* Bi3Se4(0001) (R-3m)/ZnSnF6(01-12) (R-3) interface: r2SCAN+rVV10 (remark: this method failed a lab check: work of separation) work of separation 0.23 J/m²
* Mg3RhAg2 (P-3m1): r²SCAN states at the Fermi level per eV per atom of its element (Rh 4d) 0.41, states at the Fermi level per eV per atom of its element (Ag 4d) 0.028
* Y3HfN4 (Cmmm): PET-OMAD-S (machine-learned potential) volume 13.4 Å³ per atom
* TiAlC2 (P4/mmm): LDA energy of formation -0.10 eV per atom
* CsLi3Sr4Cl12 (Im-3): r2SCAN+rVV10 energy above hull 93 meV/atom, cohesive energy 4.00 eV/atom, density 2.73 g/cm³
* La2AuAl3 (Fmmm): r²SCAN electrons per atom (filled shells, La 5d) 2.1, band centre from the Fermi level (filled shells, La 5d) -1.95 eV, electrons per atom (filled shells, La 4f) 0.1, band centre from the Fermi level (filled shells, La 4f) -1.51 eV, electrons per atom (filled shells, Au 5d) 9.5, band centre from the Fermi level (filled shells, Au 5d) -4.93 eV
* Sc2ZnAl (P4/mmm), +3% (110) biaxial strain, out-of-plane dimension fixed: r²SCAN lowest optical phonon at the zone centre (negative if imaginary) 139.5 cm⁻¹
* SrCuP (P6_3/mmc): r²SCAN quadrupole coupling size (Cu) 66.6 MHz, highest NQR line (Cu) 33.3 MHz, field gradient Vzz (P) -1.51 ×10²¹ V/m², field gradient's asymmetry (P) 0.00
* ZrTi3N4(01-18) surface (R-3m): r²SCAN work function 2.57 eV
* KScP2O7 (P2_1/c): r²SCAN electrons per atom (filled shells, K 3p) 6.0, band centre from the valence band top (filled shells, K 3p) -11.20 eV, electrons per atom (filled shells, Sc 3d) 1.1, band centre from the valence band top (filled shells, Sc 3d) -3.35 eV, electrons per atom (filled shells, P 3p) 1.1, band centre from the valence band top (filled shells, P 3p) -5.04 eV
* NaAg3Bi2Ni4V6O24 (P-1): r2SCAN+U density 5.53 g/cm³, energy above competing phases 22 meV/atom
* Pd4Mg3Al (P4/mmm), P4/mmm configuration, 33% heteroatomic pairs: mBEEF density of states within about 0.4 eV of the Fermi level 0.350 states/eV per atom
* CuInSeS (Cc), interstitial H: r2SCAN with HSE06 band edges transition level above valence band (+1/0) 0.99 eV, transition level below conduction band (+1/0) 0.01 eV
* a-Al42.86O42.86N14.29, F(O) center: HSE06 (remark: this method missed its lab check in oxides; a learned potential made the glass; only 3 of 6 sites gave a value) standard deviation over sites of the vertical level above valence band (charge 0 to +1) 0.44 eV
* KSnIO6 (P312): r²SCAN field gradient Vzz (I) 2.87 ×10²¹ V/m², field gradient's asymmetry (I) 0.00, quadrupole coupling size (I) 47.7 MHz, highest NQR line (I) 14.3 MHz, field gradient Vzz (O) 13.9 ×10²¹ V/m², field gradient's asymmetry (O) 0.53
* MgCoBO4 (Pnma), Co(Mg) center, under the most favorable growth conditions for the defect: r2SCAN with HSE06 band edges formation energy with Fermi level at valence band top (charge +1) -1.73 eV, formation energy with Fermi level at valence band top (charge -1) 5.00 eV